Computed values

Co7Pd2B (space group Cmcm) | r2SCAN | ρ: 9.35 g/cm3 | crystal binding energy relative to isolated atoms: 4.74 eV/atom | total density of states (TDOS) at EF: 0.51 per eV per atom
Zr2VAl3 (space group P63/mmc) | r2SCAN | ρ: 4.86 g/cm3 | energy relative to competing phases: 22 meV atom⁻¹ | crystal binding energy relative to isolated atoms: 4.98 eV/atom | total density of states (TDOS) at EF: 0.21 per eV per atom
AgAl5S8 (space group F-43m) | r2SCAN | ρ: 3.20 g/cm3 | energy relative to competing phases: 27 meV atom⁻¹ | crystal binding energy relative to isolated atoms: 4.30 eV/atom; vs measured: Ag0.5Al2.5S4 (alloy, spinel, Fd-3m): density 3.26 g/cm³ (X-ray density)
ordered GeTe0.75S0.25 (space group P2/c) | r2SCAN+rVV10 | ρ: 5.70 g/cm3
NbSeS (space group P321) | r2SCAN+rVV10 | ρ: 5.16 g/cm3 | energy relative to competing phases: 26 meV atom⁻¹ | crystal binding energy relative to isolated atoms: 5.28 eV/atom | total density of states (TDOS) at EF: 0.47 per eV per atom
NbAu4 (space group I4/mmm) | r2SCAN | ρ: 16.70 g/cm3 | energy relative to competing phases: 3 meV atom⁻¹ | crystal binding energy relative to isolated atoms: 4.12 eV/atom | total density of states (TDOS) at EF: 0.47 per eV per atom
Sr4Cu2O7 (space group P21/c) | r2SCAN+rVV10 | ρ: 5.52 g/cm3 | energy relative to competing phases: -37 meV atom⁻¹ | crystal binding energy relative to isolated atoms: 5.03 eV/atom
L12 NbRu3 | r2SCAN | ρ: 11.33 g/cm3 | energy relative to competing phases: 46 meV atom⁻¹ | crystal binding energy relative to isolated atoms: 6.48 eV/atom | total density of states (TDOS) at EF: 1.03 per eV per atom